DFT results

RbAu3S2 [P-3m1] by MS1 => cell volume V 176.8 Å³, number of formula units Z 1